According to HSE06, Pr on the Bi site (PrBi) in monoclinic Bi<sub>3</sub>In<sub>5</sub>S<sub>12</sub> (space group C2/m) (on the 4i (0.32, 0, 0.77) site) (remark: 4f levels left out) has a (2+/0) level relative to the valence band maximum of 0.71 eV and a (2+/0) level's depth below the conduction band minimum of 1.38 eV.
At the HSE06 level, a vacancy on the P sublattice (VP) in monoclinic AsP<sub>5</sub> (space group Cm) (Wyckoff site 2a, x = 0.04, y = 0, z = 0.49) shows a (0/-) level relative to the valence band maximum of 0.05 eV and a (0/-) level's depth below the conduction band minimum of 0.72 eV.